When orthorhombic Rb2CoO3 (Cmce) is calculated with r2SCAN+U, the rate of change of the band gap with pressure is -9.7 meV/GPa, the calculated band-gap deformation potential dE_g/d ln V is 0.35 eV, the calculated derivative of the smallest direct gap with respect to ln V is 0.33 eV, the fractional change in magnetic moment per fractional change in volume is 0.04 and the B is 36.2 GPa. When the Si(110)/TaGe2 interface is calculated with r2SCAN, the specific interface energy γi is 0.91 J m-2. We ran HSE06 on trigonal BaMnWO6 (P312) and found that its lowest optical-branch frequency at the BZ center (negative for an imaginary mode) is 73.51 cm⁻¹. When tetragonal Sc11Ge10 (I4/mmm) is calculated with r2SCAN+rVV10, the elongation of the crystal's equilibrium form is 1, the flatness of the Wulff polyhedron is 1.105, the area fraction of the dominant facet family in the Wulff shape is 21 %, the Wulff-averaged surface energy is 1.46 J m-2, the energy of formation for a particle 5 nanometres in size is -0.705 eV/atom and the Wulff crystal sphericity is 0.98. We ran r2SCAN+rVV10 on monoclinic ZnPSeS2 (C2/m) and found that its rate of change of the band gap with pressure is 55.1 meV/GPa, its calculated band-gap deformation potential dE_g/d ln V is -1.44 eV, its calculated derivative of the smallest direct gap with respect to ln V is 1.14 eV and its B is 26.1 GPa. When rhombohedral Tl4Sm3ErS8 (R-3m) is calculated with r2SCAN+rVV10, the energy separation ΔE to the next valence band is 0.68 eV. We ran r2SCAN+rVV10 on rhombohedral CuPS3 (R-3) and found that its principal component of the electric field gradient at the sulfur site is 15.9 ×10²¹ V/m², its S quadrupolar asymmetry parameter ηQ is 0.08, its modulus of the sulfur nuclear quadrupole coupling e²Qq/h is 26.7 MHz and its highest zero-field quadrupole resonance frequency of the S nuclei is 13.4 MHz. When SrCN2(01-12) [R-3m] on top of Si(110) [Fd-3m], lattice match 2 is calculated with r2SCAN+rVV10, the ideal work of separation is 0.990 J m-2, the shortest distance across the interface is 1.87 angstrom and the dipole-induced potential shift at the interface is -3.39 eV. We ran r2SCAN+rVV10 with HSE06 band edges on Li in an interstitial position (Li_i) in hexagonal hafnium disulphide (P63/mmc) (growth conditions giving the lowest defect formation energy) and found that its charge-state +1 formation energy (EF at the VB maximum) is -1.65 eV and its charge-state 0 formation energy (EF at the VB maximum) is 0.20 eV. We ran r2SCAN on orthorhombic V2WRh5 (Pbam) and found that its reflectivity for light of wavelength 450 nm is 67 %, its reflectivity for light of wavelength 550 nm is 68 %, its reflectivity for light of wavelength 633 nm is 68 % and its reflectivity for light of wavelength 650 nm is 68 %. We ran r2SCAN+rVV10 on Ag2ScGaSe4 (I-4) and found that its K0 is 58 GPa. We ran r2SCAN on the orthorhombic BaAl2Ge2 (001) surface (Pnma) (Ba termination above Ge) and found that its work function φ is 2.9 eV. We ran HSE06 on orthorhombic LaPrZr2O7 (Imma) (remark: 4f levels left out) and found that its calculated direct band gap is 5.46 eV. When monoclinic SiC3H9Cl (P21/m) is calculated with r2SCAN+rVV10 shifted to the HSE06 gap, the direct absorption edge (α = 1 μm⁻¹) is 7.37 eV, the calculated blueshift of the absorption onset from the bandgap is 0.06 eV, the direct absorption edge (α = 10 μm⁻¹) is 8.39 eV, the α at 589 nm (direct transitions only) is 0.00 per μm and the ideal solar cell efficiency η (thickness L = 0.5 μm, direct absorption) is 0.0 %. When SrCuO2 (Cmcm) is calculated with r2SCAN, the ΔHf is -1.8 eV/atom. We ran r2SCAN on rhombohedral PdPt4Se8 (R-3m) and found that its average interband contribution to Im(ε) in the 800–2500 nm range is 20. When Si39Se31Sb19Te11 glass is calculated with r2SCAN+rVV10 (remark: a learned potential made the glass), the average Z*(Sb) is 0.82 e, the average Z*(Se) is -1.63 e, the average Z*(Si) is 1.25 e and the average Z*(Te) is -1.25 e. When monoclinic CsAgCo2Cl6 (C2/c) is calculated with r2SCAN+U+rVV10, the number of electrons in occupied 5p states per Cs atom is 6.0, the VBM-referenced center of mass of the occupied Cs 5p partial DOS is -7.02 eV, the number of electrons in occupied 4d states per Ag atom is 9.9, the VBM-referenced center of mass of the occupied Ag 4d partial DOS is -1.63 eV, the number of electrons in occupied 3d states per Co atom is 7.2 and the VBM-referenced center of mass of the occupied Co 3d partial DOS is -3.72 eV. We ran HSE06 on Ge-site Co (Co_Ge) in pseudowollastonite-type barium metagermanate (C2/c) (8f site at (0.12, 0.46, 0.25)) and found that its (+1/0) charge transition level above the VBM is 0.58 eV, its (+1/0) charge transition level below the CBM is 4.84 eV, its (0/−1) charge transition level above the VBM is 2.17 eV, its (0/−1) charge transition level below the CBM is 3.25 eV, its (−1/−2) charge transition level above the VBM is 4.56 eV and its (−1/−2) charge transition level below the CBM is 0.86 eV. We ran r2SCAN on cubic plutonium beryllide (Fm-3c) and found that its bare plasma frequency ωpl is 2.51 eV, its vF,rms is 3.35 ×10⁵ m/s and its ρλ is 29.3 ×10⁻¹⁶ Ω m². When L-antimony(III) oxide fluoride (Pnma) is calculated with HSE06, the calculated direct band gap is 4.67 eV, the calculated SOC-corrected band gap is 4.40 eV, the crystallographic density Dx is 4.83 g cm⁻³ and the energy relative to competing phases is -8 meV per atom. We ran r2SCAN on tetragonal Y2RhIr3Ge4 (P-4m2) and found that its principal component of the electric field gradient at the yttrium site is 3.31 ×10²¹ V/m², its Y quadrupolar asymmetry parameter ηQ is 0.18 and its Rh quadrupolar asymmetry parameter ηQ is 0.00. We ran DD-RSH-CAM on a Se vacancy defect (Vac_Se) in cubic Cd3BeSe4 (P-43m) and found that its (+2/0) charge transition level above the VBM is 1.31 eV and its (+2/0) charge transition level below the CBM is 1.29 eV. When SrIn6 (P4/nbm) is calculated with r2SCAN, the bare plasma frequency ωpl is 3.68 eV, the vF,rms is 6.16 ×10⁵ m/s, the ρλ is 24.5 ×10⁻¹⁶ Ω m², the minimum plasma frequency is 2.97 eV, the maximum plasma frequency is 3.99 eV and the resistivity–mean free path product along the best axis is 21.4 ×10⁻¹⁶ Ω m². We ran r2SCAN+rVV10 on BiOI(001) [P4/nmm] on top of LaOF(001) [P4/nmm], lattice match 3 and found that its ideal work of separation is 0.266 J m-2, its shortest distance across the interface is 3.02 angstrom and its dipole-induced potential shift at the interface is -0.932 eV. We ran r2SCAN+rVV10 on Mo5Si3(110) [I4/mcm] on top of AlInP2(112) [P-4m2] [zincblende (110)] and found that its shortest distance across the interface is 2.28 angstrom and its dipole-induced potential shift at the interface is -0.33 eV. When CaLa3Ga4 (P4/mmm) is calculated with r2SCAN, the modulus of the gallium nuclear quadrupole coupling e²Qq/h is 5.12 MHz and the highest zero-field quadrupole resonance frequency of the Ga nuclei is 2.63 MHz. When monoclinic HgAsBr (P21/m) is calculated with r2SCAN+rVV10, the energy above the convex hull is 60 meV per atom, the cohesive energy per atom is 2.03 eV/atom, the crystallographic density Dx is 6.56 g cm⁻³ and the formation enthalpy with spin-orbit coupling is -0.269 eV/atom. When cubic V6IrPt (Pm-3) is calculated with r2SCAN, the reflectivity for light of wavelength 450 nm is 64 %, the reflectivity for light of wavelength 550 nm is 67 %, the reflectivity for light of wavelength 633 nm is 68 % and the reflectivity for light of wavelength 650 nm is 68 %. When antiperovskite Dy3AlC is calculated with HSE06, the 300 K intrinsic carrier concentration is 9.2e+19 cm^-3, the 600 K intrinsic carrier concentration is 1.4e+20 cm^-3 and the 900 K intrinsic carrier concentration is 2.3e+20 cm^-3. When orthorhombic Ag4Sc4Cd3InAl4 (Immm) is calculated with PBEsol, the density of electronic states g(E) within roughly 0.4 eV on either side of the Fermi level is 0.659 states/eV per atom and the excess enthalpy over a mechanical mixture of Pmmm AgScInAl and Pmmm AgScCdAl is 1.726 meV per atom. We ran r2SCAN on orthorhombic SrAg5Ge2 (Immm) and found that its principal component of the electric field gradient at the strontium site is 3.44 ×10²¹ V/m², its Sr quadrupolar asymmetry parameter ηQ is 0.41, its modulus of the strontium nuclear quadrupole coupling e²Qq/h is 25.4 MHz, its highest zero-field quadrupole resonance frequency of the Sr nuclei is 4.17 MHz, its principal component of the electric field gradient at the germanium site is -4.70 ×10²¹ V/m² and its Ge quadrupolar asymmetry parameter ηQ is 0.43.